- Au2AlInO4 (space group R-3m), on the lattice of Au2AlGaO4: DFT (r2SCAN) shear modulus (Hill average) 40.84 GPa, Young's modulus (Hill average) 116.2 GPa, elastic constant C11 325.4 GPa, elastic constant C12 161.2 GPa, elastic constant C13 186.2 GPa
- Rb₂Sc₂UTe₆ (space group C2/m): r2SCAN+rVV10 shifted to the HSE06 gap refractive index at 589 nm (perpendicular to the ab plane) 2.53
- SrCa₂BN₃ (space group P4/mmm): DFT (r2SCAN) electron Frohlich coupling 1.42, electron polaron binding 81 meV, electron polaron mass 0.51 m_e, hole Frohlich coupling 2.07, hole polaron binding 122 meV, hole polaron mass 1.6 m_e
- Ca₅Au₂ (space group C2/c): DFT (r2SCAN) electrons per atom (filled shells, Au 5d) 9.9, band centre from the Fermi level (filled shells, Au 5d) -4.90 eV
- Na₂BiInS₄ (space group P2/m): DFT (r2SCAN) electron effective mass 0.27 electron masses
- P4/mbm Mo3B2(201) on Pnma ThSe2(101): r2SCAN+rVV10 (remark: this method failed a lab check: work of separation) work of separation 1.69 J/m²
- ordered TiIn₀.₅Ga₀.₅ (space group P4/mmm): r2SCAN-L density of states within about 0.2 eV of the Fermi level 0.738 states/eV per atom, mean Fermi velocity 3.266 10⁵ m/s
- crystalline Nb3YN4 on amorphous Al2O3 with 7 O/nm² between them: r2SCAN with HSE06 band edges (remark: a learned potential made the glass; doubtful) hole barrier 3.024 eV